DFT results

Compound	Symmetry	Functional	Result
HfEuO₃Cl	C2/m	DFT-r2SCAN	magnitude of CQ(Cl) 3.90 MHz; highest-frequency Cl NQR line 2.05 MHz
LaScRh2Ga2	P-3m1	DFT-r2SCAN	magnitude of CQ(Sc) 22.9 MHz; highest-frequency Sc NQR line 4.91 MHz; Vzz at the Rh nucleus 1.30 ×10²¹ V/m²; EFG asymmetry parameter η at the Rh site 0.00; Vzz at the Ga nucleus 2.02 ×10²¹ V/m²; EFG asymmetry parameter η at the Ga site 0.00
Ru2MoGa	P4/mmm	DFT-r2SCAN	magnitude of CQ(Mo) 3.48 MHz; highest-frequency Mo NQR line 1.04 MHz; Vzz at the Ga nucleus -2.54 ×10²¹ V/m²; EFG asymmetry parameter η at the Ga site 0.00; magnitude of CQ(Ga) 10.5 MHz; highest-frequency Ga NQR line 5.26 MHz
LaIrPdSb2	P4/nmm	DFT-r2SCAN	magnitude of CQ(Pd) 31.0 MHz; highest-frequency Pd NQR line 9.29 MHz
AgNa₂KO₂	Pnnm	DFT-r2SCAN	magnitude of CQ(O) 5.25 MHz; highest-frequency O NQR line 1.56 MHz
AlCuBa₂F₉	P2₁	r2SCAN+U	magnitude of CQ(Al) 3.51 MHz; highest-frequency Al NQR line 0.990 MHz
CuLiNaH₃	P2₁/m	DFT-r2SCAN	magnitude of CQ(Li) 0.066 MHz; highest-frequency Li NQR line 0.033 MHz; Vzz at the Cu nucleus -7.02 ×10²¹ V/m²; EFG asymmetry parameter η at the Cu site 0.88; magnitude of CQ(Cu) 37.3 MHz; highest-frequency Cu NQR line 20.9 MHz
SiSeS	Ima2	r2SCAN+rVV10	magnitude of CQ(S) 21.5 MHz; highest-frequency S NQR line 11.5 MHz
VAl₂Cl₈	C2/c	r2SCAN+U+rVV10	magnitude of CQ(V) 0.517 MHz; highest-frequency V NQR line 0.111 MHz
MnRhTiO6	P-31c	r2SCAN+U	magnitude of CQ(O) 5.56 MHz; highest-frequency O NQR line 1.55 MHz
MnCr₂C₂	Cmcm	DFT-r2SCAN	magnitude of CQ(Mn) 10.6 MHz; highest-frequency Mn NQR line 3.16 MHz
SnMgBa	Pnma	DFT-r2SCAN	magnitude of CQ(Mg) 1.77 MHz; highest-frequency Mg NQR line 0.529 MHz; Vzz at the Sn nucleus 6.41 ×10²¹ V/m²; EFG asymmetry parameter η at the Sn site 0.90
CuCaSrGe₃	Fmmm	DFT-r2SCAN	magnitude of CQ(Ca) 0.337 MHz; highest-frequency Ca NQR line 0.070 MHz; Vzz at the Cu nucleus 4.18 ×10²¹ V/m²; EFG asymmetry parameter η at the Cu site 0.03; magnitude of CQ(Cu) 22.3 MHz; highest-frequency Cu NQR line 11.1 MHz
Pt₈LaCaB₂	P6/mmm	DFT-r2SCAN	magnitude of CQ(La) 80.3 MHz; highest-frequency La NQR line 17.2 MHz; EFG asymmetry parameter η at the B site 0.00
Pd₄CaSrGe₂	P6̄m2	DFT-r2SCAN	magnitude of CQ(Ca) 2.58 MHz; highest-frequency Ca NQR line 0.553 MHz; Vzz at the Ge nucleus 10.0 ×10²¹ V/m²; EFG asymmetry parameter η at the Ge site 0.00; magnitude of CQ(Ge) 47.4 MHz; highest-frequency Ge NQR line 7.90 MHz
CsTlZrCl6	P-31c	r2SCAN+rVV10	magnitude of CQ(Cl) 10.5 MHz; highest-frequency Cl NQR line 5.36 MHz
VNb₄Ta	P4/mmm	DFT-r2SCAN	magnitude of CQ(V) 1.09 MHz; highest-frequency V NQR line 0.234 MHz
TaK₂CsO₄	I4̄2m	DFT-r2SCAN	magnitude of CQ(K) 6.39 MHz; highest-frequency K NQR line 3.20 MHz; Vzz at the Ta nucleus 4.23 ×10²¹ V/m²; EFG asymmetry parameter η at the Ta site 0.00; magnitude of CQ(Ta) 324 MHz; highest-frequency Ta NQR line 69.5 MHz
ZnAu₈Ge₂	C2/m	DFT-r2SCAN	magnitude of CQ(Ge) 18.6 MHz; highest-frequency Ge NQR line 3.04 MHz
Ni₅GeSb	P4/mmm	DFT-r2SCAN	magnitude of CQ(Sb) 90.8 MHz; highest-frequency Sb NQR line 27.2 MHz
YbFePoO6	P-31c	r2SCAN+U	magnitude of CQ(O) 6.63 MHz; highest-frequency O NQR line 1.86 MHz
Sr₃SF₃	R3̄	DFT-r2SCAN	magnitude of CQ(S) 1.53 MHz; highest-frequency S NQR line 0.765 MHz; Vzz at the F nucleus -0.80 ×10²¹ V/m²; EFG asymmetry parameter η at the F site 0.15
garnet-type Zn₃Ca₃Te₂O₁₂	-	DFT-r2SCAN	magnitude of CQ(O) 6.90 MHz; highest-frequency O NQR line 2.02 MHz
ScZrAl2	Pmma	DFT-r2SCAN	magnitude of CQ(Zr) 12.4 MHz; highest-frequency Zr NQR line 3.47 MHz; Vzz at the Al nucleus -1.94 ×10²¹ V/m²; EFG asymmetry parameter η at the Al site 0.49; magnitude of CQ(Al) 6.87 MHz; highest-frequency Al NQR line 1.98 MHz
CuLaO₃	P2₁/c	DFT-r2SCAN	magnitude of CQ(Cu) 79.0 MHz; highest-frequency Cu NQR line 39.5 MHz
TiZrN₂	R3̄m	DFT-r2SCAN	magnitude of CQ(Ti) 0.293 MHz; highest-frequency Ti NQR line 0.063 MHz; Vzz at the N nucleus -0.04 ×10²¹ V/m²; EFG asymmetry parameter η at the N site 0.00; magnitude of CQ(N) 0.022 MHz; highest-frequency N NQR line 0.016 MHz
IrRhVMg	P4mm	DFT-r2SCAN	magnitude of CQ(V) 0.853 MHz; highest-frequency V NQR line 0.183 MHz; Vzz at the Rh nucleus 5.41 ×10²¹ V/m²; EFG asymmetry parameter η at the Rh site 0.00
BaSr2Mg2	P4/mbm	DFT-r2SCAN	magnitude of CQ(Sr) 19.0 MHz; highest-frequency Sr NQR line 3.01 MHz; Vzz at the Mg nucleus -0.23 ×10²¹ V/m²; EFG asymmetry parameter η at the Mg site 0.07; magnitude of CQ(Mg) 1.08 MHz; highest-frequency Mg NQR line 0.325 MHz
Zn₂MnSr₂As₂O₂	I4/mmm	DFT-r2SCAN	magnitude of CQ(O) 2.31 MHz; highest-frequency O NQR line 0.647 MHz
Pt6Cu2Al	P42/mnm	DFT-r2SCAN	magnitude of CQ(Al) 3.90 MHz; highest-frequency Al NQR line 1.04 MHz
CaSbO₂I	Cmcm	DFT-r2SCAN	magnitude of CQ(Sb) 319 MHz; highest-frequency Sb NQR line 95.2 MHz; Vzz at the O nucleus 5.42 ×10²¹ V/m²; EFG asymmetry parameter η at the O site 0.87; magnitude of CQ(O) 3.35 MHz; highest-frequency O NQR line 0.906 MHz
InSbTe₃	P2₁/m	r2SCAN+rVV10	magnitude of CQ(Sb) 34.8 MHz; highest-frequency Sb NQR line 9.87 MHz